DFT results

Mn₂NbZr in P4/mmm / r²SCAN / energy above the convex hull 157 meV/atom / cohesive energy 4.62 eV atom⁻¹ / electronic DOS g(EF) 0.91 per eV per atom / unrenormalised electronic heat capacity coefficient 8.60 mJ/(mol K²) / calculated density 7.01 g cm⁻³